Computed values

crystal & symmetry & system & method & remark & result \\
\hline
Ti2InC & P6_3/mmc, no. 194 & mobile electrons & r²SCAN with spin–orbit coupling & The undoped crystal's own electrons and holes change the coefficient by 10 μV/K or more up to 10²¹ per cm³ at 300 K, up to 10²¹ at 600 K and up to 10²¹ at 900 K, and the second set's often at heavier doping and lower temperature too. Those values, of which some even have their sign reversed, hang on the overlap, and on giving electrons and holes the same relaxation time. r2SCAN can close a real gap. HSE06 gives these bands no gap & Seebeck coefficient at 900 K (doping 1e+18 per cm³) 19 μV/K; Seebeck coefficient at 900 K (doping 1e+19 per cm³) 19 μV/K; Seebeck coefficient at 900 K (doping 1e+20 per cm³) 19 μV/K; Seebeck coefficient at 900 K (doping 1e+21 per cm³) 18 μV/K \\
BaNpS3 & Pnma, no. 62 & - & r²SCAN+rVV10 & - & bulk modulus 65 GPa \\
Ba2Sr(PO4)2 & R-3m, no. 166 & mobile electrons & HSE06 with spin–orbit coupling & - & Seebeck coefficient at 900 K (doping 1e+18 per cm³) -749 μV/K; Seebeck coefficient at 900 K (doping 1e+19 per cm³) -551 μV/K; Seebeck coefficient at 900 K (doping 1e+20 per cm³) -354 μV/K; Seebeck coefficient at 900 K (doping 1e+21 per cm³) -170 μV/K \\
Mg2SnGeO6 & R3 & - & BLYP & - & bulk modulus 132 GPa \\
KInHfTe3 & P2_1/m, no. 11 & - & r²SCAN+rVV10 & - & quadrupole coupling size (In) 65.9 MHz; highest NQR line (In) 10.9 MHz; field gradient Vzz (Hf) -3.31 ×10²¹ V/m²; field gradient's asymmetry (Hf) 0.70; quadrupole coupling size (Hf) 270 MHz; highest NQR line (Hf) 54.8 MHz \\
V5W4 & P-3m1, no. 164 & - & PET-OMat-S (machine-learned potential) & - & formation energy -0.07 eV per atom \\
Sc4MgRh2Cu & R-3m & - & r²SCAN & - & bulk modulus 104 GPa \\
AuInSn & P-1, no. 2 & - & r²SCAN & - & resistivity times mean free path along worst axis 22.2 ×10⁻¹⁶ Ω m² \\
MgGa4P4S & R3m, no. 160 & in the CdGa4P4S lattice & r²SCAN & - & lowest optical phonon at the zone centre (negative if imaginary) 50.13 cm⁻¹; mean electronic relative permittivity 8.157; long-wavelength refractive index (mean over directions) 2.856 \\
Sr6PdPt & R-3, no. 148 & - & r²SCAN & metallic, and in good metals electrons carry most of the heat & bulk over shear modulus 1.78; longitudinal sound speed 2.92 km/s; transverse sound speed 1.65 km/s; mean sound speed 1.84 km/s; Debye temperature 156 K; minimum lattice thermal conductivity 0.28 W/(m K) \\
Ga2SiO4F2 & Pnma, no. 62 & - & r²SCAN shifted to the HSE06 gap & - & onset of direct absorption at 1 per μm 7.06 eV; theoretical onset above band gap 0.93 eV; onset of direct absorption at 10 per μm 7.70 eV; direct absorption at 589 nm 0.00 per μm; efficiency of an ideal solar cell 0.5 μm thick by direct absorption 0.0 % \\
Sc2HfZr3Al6 & Imm2 & - & r²SCAN & - & mean distance from Hf to its 12 nearest neighbours 2.994 Å \\
CaCu4In & F-43m, no. 216 & +1.5% axial strain along [001] at fixed cross-section & PBEsol & - & lowest optical phonon at the zone centre (negative if imaginary) 101.2 cm⁻¹ \\
La2Pd3CuZn4 & P-4m2, no. 115 & - & r²SCAN & - & mean Bader charge (La) 1.59 e; mean Bader charge (Pd) -0.98 e; mean Bader charge (Cu) -0.38 e; mean Bader charge (Zn) 0.03 e \\
lithium chromium diphosphate (LiCrP2O7) & P2_1, no. 4 & - & r²SCAN+U & - & elastic constant (C44) 70.5 GPa; elastic constant (C55) 49.2 GPa; elastic constant (C66) 78.1 GPa; elastic constant (C15) -28.9 GPa; elastic constant (C25) -25.8 GPa; elastic constant (C35) -24.7 GPa \\
Sr3Ni4In4 & I-43m, no. 217 & - & r²SCAN & - & theoretical band gap 0.00 eV \\